DFT results

Task: estimate the r2SCAN + spin-orbit coupling result for valence-band holes in PbGe(PO$_4$)$_2$ [C2/c, #15].
Answer: Seebeck coefficient at 600 K and a carrier concentration of 1e+18 cm⁻³ 698 uV/K, Seebeck coefficient at 600 K and a carrier concentration of 1e+19 cm⁻³ 500 uV/K, Seebeck coefficient at 600 K and a carrier concentration of 1e+20 cm⁻³ 304 uV/K and Seebeck coefficient at 600 K and a carrier concentration of 1e+21 cm⁻³ 128 uV/K

Q: What does r2SCAN meta-GGA give for UFe2Ge2 [I4/mmm]?
A: The minimum iron–germanium bond distance d$_{min}$ is 2.44 Å and the minimum uranium–germanium bond distance d$_{min}$ is 3.11 Å.

Q: What does r2SCAN meta-GGA give for Hf$_4$PdZn$_3$ [P4/mmm, #123]?
A: The total spin magnetization with SOC is 0.67 μB per formula unit.

Q: What does r2SCAN + spin-orbit coupling give for CdS$_2$O$_7$ [P2$_1$/c, #14]?
A: The r2SCAN gap with SOC is 5.05 eV.